Computed values

According to r2SCAN, Ga7BN8 (Cm) (remark: signs depend on the cell's orientation) has a NLO coefficient d11 of -2.53 pm/V, a NLO coefficient d13 of 1.63 pm/V, a NLO coefficient d12 of 1.44 pm/V, a NLO coefficient d33 of 0.85 pm/V, a NLO coefficient d32 of -0.35 pm/V and a NLO coefficient d31 of 0.14 pm/V. According to r2SCAN, the gallium aluminum antimonide GaAl4Sb5 (Imm2) (remark: signs depend on the cell's orientation) has a NLO coefficient d31 of 92.5 pm/V, a NLO coefficient d32 of -87.5 pm/V and a NLO coefficient d33 of 2.32 pm/V. At the r2SCAN level, zinc aluminum telluride (P-42m) (remark: signs depend on the cell's orientation) shows a NLO coefficient d14 of 37.2 pm/V. At the r2SCAN level, AgB4O6F (C2) (remark: signs depend on the cell's orientation) shows a NLO coefficient d16 of 1.31 pm/V, a NLO coefficient d22 of -1.24 pm/V, a NLO coefficient d14 of -0.17 pm/V and a NLO coefficient d23 of -0.08 pm/V.